cubic TiZrSr2O6 [Fm-3m] | GGA-PBE | volume of the unit cell (40 atoms): 533.6 Å³
cubic TiMg6O8 [Fm-3m] | HSE | volume of the unit cell: 597.6 Å³ | number of formula units Z: 4
trigonal SnZrSeTe3 [P3m1] | rVV10 | volume of the unit cell: 187.1 Å³ | number of atoms in the cell: 6
h-InYO3 | r²SCAN | volume of the unit cell (30 atoms): 420.3 Å³
tetragonal PrSbTe [P4/nmm] | r²SCAN | volume of the unit cell: 184.2 Å³ | number of formula units Z: 2 | volume per atom: 30.70 Å³
cubic AlIn7P8 [F-43m] | HSE | volume of the unit cell: 1598 Å³ | number of formula units Z: 4
hexagonal CaBaBO3F [P-6] | r²SCAN | volume of the unit cell: 104.1 Å³ | number of formula units Z: 1
inverse perovskite InSc3N | PET-MAD-S 1.6 (machine-learned potential) | volume of the unit cell: 88.33 Å³ | number of atoms in the cell: 5 | volume per atom: 17.67 Å³